Simulation summary

ScPo in P6₃/mmc, No. 194 | r2SCAN | current spin polarization (I_maj − I_min)/(I_maj + I_min): 0.00 % | ħω_p (minimum over directions): 2.03 eV | maximum directional plasma frequency ωp,max: 3.01 eV | ρ × λ: 28.2 10⁻¹⁶ Ω m² | product of bulk resistivity and mean free path along the most favourable axis: 20.7 10⁻¹⁶ Ω m² | (ρλ)_max (worst axis): 34.4 10⁻¹⁶ Ω m²
In₃Te₄ in R3̄m, No. 166 | r2SCAN+rVV10 | current spin polarization (I_maj − I_min)/(I_maj + I_min): 0.00 % | rms group velocity of electrons at the Fermi energy: 8.26 10⁵ m/s | ħω_p (minimum over directions): 1.62 eV | ρ × λ: 40.4 10⁻¹⁶ Ω m² | product of bulk resistivity and mean free path along the most favourable axis: 30.1 10⁻¹⁶ Ω m² | (ρλ)_max (worst axis): 130.6 10⁻¹⁶ Ω m²
IrBi₂ in P2₁/c, No. 14 | r2SCAN+rVV10 | current spin polarization (I_maj − I_min)/(I_maj + I_min): 0.00 % | rms group velocity of electrons at the Fermi energy: 4.04 10⁵ m/s | ħω_p (minimum over directions): 0.72 eV | ρ × λ: 163.1 10⁻¹⁶ Ω m² | product of bulk resistivity and mean free path along the most favourable axis: 127.9 10⁻¹⁶ Ω m² | (ρλ)_max (worst axis): 363.3 10⁻¹⁶ Ω m²
Ca₂Ta₂O₆F in Fd3̄m, No. 227 | r2SCAN | current spin polarization (I_maj − I_min)/(I_maj + I_min): 38 % | ħω_p (minimum over directions): 0.50 eV | maximum directional plasma frequency ωp,max: 0.50 eV | ρ × λ: 219.2 10⁻¹⁶ Ω m² | product of bulk resistivity and mean free path along the most favourable axis: 219.2 10⁻¹⁶ Ω m² | (ρλ)_max (worst axis): 219.2 10⁻¹⁶ Ω m²
Li₅Cu₁₂Al₁₂ in I4̄3m, No. 217 | r2SCAN | current spin polarization (I_maj − I_min)/(I_maj + I_min): 0.00 % | ħω_p (minimum over directions): 3.42 eV | maximum directional plasma frequency ωp,max: 3.42 eV | ρ × λ: 19.4 10⁻¹⁶ Ω m² | product of bulk resistivity and mean free path along the most favourable axis: 19.4 10⁻¹⁶ Ω m² | (ρλ)_max (worst axis): 19.4 10⁻¹⁶ Ω m²